DFT (r2SCAN) predicts that CuNi2Ti3 [Cmmm, No. 65] has a unit-cell volume (Z = 2) of 164.8 Å³ and a volume per atom of 13.73 Å³.

PBE0 predicts that goslarite (ZnSO4·7H2O) has a volume of the conventional unit cell (Z = 4) of 978.5 Å³.

SevenNet-0 (machine-learned potential) gives Cd3Sc2O6 [R3m] a cell volume (hexagonal axes, Z = 3) of 490.4 Å³.

r2SCAN+rVV10 predicts that Mo3S4Te2 [Cmcm, No. 63] has a unit cell volume of 749.5 Å³ and a number of formula units Z of 4.

r2SCAN+rVV10 gives MnNiS2 [R3m, No. 160] a cell volume V (hexagonal axes, 12 atoms) of 219.2 Å³.

DFT (r2SCAN) gives La4N2S3 [Pnnm, No. 58] a cell volume V (Z = 2) of 430.2 Å³.

DFT (r2SCAN) gives Al2In2NSb3 [P3m1, No. 156] a cell volume V of 216.7 Å³ and a number of formula units Z of 1.

HSE12s gives CoLa2Ru3Zn4 [P-4m2, No. 115] (remark: doubtful) a unit cell volume of 190.2 Å³ and a number of atoms in the cell of 10.

DFT (r2SCAN) predicts that La3LuO6 [C2/m, No. 12] has a volume of the conventional unit cell (40 atoms) of 636.0 Å³.

r2SCAN+rVV10 gives S2SeSn2Te [P3m1, No. 156] a unit-cell volume of 155.7 Å³, a number of formula units Z of 1 and a volume per atom of 25.95 Å³.

N12 gives NbNiAl2 [Pmmn] a conventional cell volume of 116.0 Å³ and a number of atoms in the cell of 8.

PET-OMat-S (machine-learned potential) gives C2HfN3Zr4 [R-3m, No. 166] a conventional cell volume (hexagonal axes) of 373.2 Å³, a number of atoms in the cell of 30 and a volume per atom of 12.44 Å³.

DFT (r2SCAN) gives MnSn [P63/mmc, No. 194] a volume of the unit cell of 83.16 Å³ and a number of atoms in the cell of 4.

r2SCAN+rVV10 gives AuCl6Cs2Sb [Fm-3m, No. 225] a volume of the conventional unit cell (40 atoms) of 1193 Å³ and a volume per atom of 29.82 Å³.

DFT (r2SCAN) gives Au3Bi2CsKNa [R3m, No. 160] a unit cell volume (hexagonal axes, Z = 3) of 755.8 Å³.

DFT (PBEsol) predicts that Co3Ti2V [P63/mmc, No. 194] has a volume of the conventional unit cell (Z = 2) of 147.7 Å³.

r2SCAN+rVV10 gives Br2GdO4Tc [I-4m2, No. 119] a unit cell volume (Z = 2) of 358.1 Å³ and a volume per atom of 22.38 Å³.

DFT (r2SCAN) predicts that AuCaCu [Pnma, No. 62] has a cell volume of 240.8 Å³, a number of atoms in the cell of 12 and a volume per atom of 20.07 Å³.

DFT (r2SCAN) gives Ag2CaGa [Pnma, No. 62] a volume of the unit cell (Z = 4) of 331.7 Å³ and a volume per atom of 20.73 Å³.

DFT (r2SCAN) predicts that Al3CoCu2Sc2Zr [Amm2, No. 38] has a unit cell volume of 293.4 Å³ and a number of formula units Z of 2.

MACE-MPA-0 (machine-learned potential) gives NaLaPb2O6 [I-42m] a conventional cell volume (20 atoms) of 299.0 Å³.

hybrid DFT (HSE06) predicts that Zr2CoPd3Ge3 [Amm2] has a cell volume (18 atoms) of 286.8 Å³.

MACE-MPA-0 (machine-learned potential) predicts that rocksalt germanium telluride has a unit cell volume (8 atoms) of 216.9 Å³.

hybrid DFT (HSE06) predicts that GaHfTl2 [Fmmm, No. 69] has a unit cell volume of 345.9 Å³, a number of atoms in the cell of 16 and a volume per atom of 21.62 Å³.